| formula | space group | case | method | remark | result |
|---|---|---|---|---|---|
| Ca$_2$Ag$_3$Zn | Cm, #8 | - | r²SCAN | - | ω$_p$ 5.13 eV; root-mean-square Fermi velocity 7.30 ×10⁵ m/s; interconnect figure of merit ρλ 14.1 ×10⁻¹⁶ Ω m²; minimum plasma frequency 4.39 eV; largest intraband plasma frequency 5.78 eV; electrical resistivity times electron mean free path (ρ·λ) for transport along the best axis 11.4 ×10⁻¹⁶ Ω m² |
| Ba4Sr2ZrO8 | I4/mmm | - | r2SCAN+D3(BJ) | - | volume per atom 19.6 Å³ per atom |
| Co$_2$NiSi$_3$ | - | (11-20)-cut slab, thickness ≈ 8 Å, indexed as {110} in the underlying cubic cell, Mn substituted for the outermost Co | DFT-LDA | - | workfunction 5.01 eV |
| non-crystalline Zr-Ti-O (cation ratio Zr:Ti = 79:21) | - | - | r2SCAN+rVV10 | a learned potential made the glass | harmonic heat capacity at 500 K 0.584 J/g·K; harmonic heat capacity at 600 K 0.604 J/g·K |
| Ni$_{15}$Al$_4$Sb | P4/mmm, #123 | - | r²SCAN | - | Ni 3d projected DOS at the Fermi level (states/eV per Ni atom) 0.58; Al 3p projected DOS at the Fermi level (states/eV per Al atom) 0.15; Sb 5s projected DOS at the Fermi level (states/eV per Sb atom) 0.021; Sb 5p projected DOS at the Fermi level (states/eV per Sb atom) 0.15 |
| K$_2$CdHfSe$_4$ | P2/m, #10 | - | r2SCAN+rVV10 shifted to the HSE06 gap | - | calculated energy difference ΔE (absorption onset minus band gap) 0.15 eV; photon energy hν at the 10 per micron onset of direct absorption 2.78 eV; linear absorption coefficient (direct transitions, 589 nm) 0.94 per μm; ideal solar cell efficiency for a 0.5 μm thick absorber with direct absorption only 22.0 % |
| Rb$_2$AgVS$_4$ | Fddd, #70 | T = 300 K | r2SCAN+rVV10 | - | a-axis phonon thermal conductivity κ$_{ph}$ 0.56 W/(m·K); lattice thermal conductivity along the b axis 0.41 W/(m·K); lattice thermal conductivity κ$_l$ in the c direction 0.39 W/(m·K) |
| Sr$_2$RhTaO$_6$ | I4/m, #87 | antisite tantalum on the rhodium sublattice | r2SCAN with HSE06 band edges | further charges may be stable | emission FWHM at 300 K for hole capture in charge state +1 0.63 eV |
| HfSnO$_4$ | Cmmm, #65 | aluminum substitutional on tin | r2SCAN with HSE06 band edges | - | unpaired electron count at charge 0 1; unpaired electron count at charge -1 0.00 |
| cubic yttrium sesquioxide | - | calcium substitutional on yttrium complexed with an aluminum substitutional on yttrium | PBE0 | - | pairing energy for Al$_{\mathrm{Y}}^{•}$ + Ca$_{\mathrm{Y}}$′ → (Al$_{\mathrm{Y}}$-Ca$_{\mathrm{Y}}$)$^{×}$ (positive = bound) 0.51 eV; pairing energy for Al$_{\mathrm{Y}}^{×}$ + Ca$_{\mathrm{Y}}$′ → (Al$_{\mathrm{Y}}$-Ca$_{\mathrm{Y}}$)′ (positive = bound) 0.11 eV |
| tribarium tungstate | P2$_1$/c, #14 | - | r²SCAN | - | G-modulus 32 GPa; E-modulus 87 GPa |
| Sr$_8$Au$_2$Zn | C2/m, #12 | - | r²SCAN | - | η$_Q$(Zn) 0.56 |
| P$_2$Te$_3$O$_{11}$ | P2$_1$/c, #14 | - | r²SCAN | - | Fröhlich polaron constant α of conduction electrons 5.36; electron-polaron binding energy E$_b$ 359 meV; Fröhlich α (holes) 9.51; mean polar LO phonon energy 62 meV |
| Mg4Te3S | Pmn21 | Li on Mg's site, site 4b at 0.23 0.68 0.0 | r2SCAN+rVV10 with HSE06 band edges | further charges may be stable | PL FWHM (300 K, electron capture, initial charge 0) 0.46 eV |
| BaVOF$_4$ | Pca2$_1$, #29 | - | HSE | - | calculated minimum direct energy gap 3.10 eV |
| Sc$_2$RuIn | P4/mmm, #123 | - | r²SCAN | - | phonon energy at which the cumulative resistivity at 77 K reaches 50% of its total 11 meV |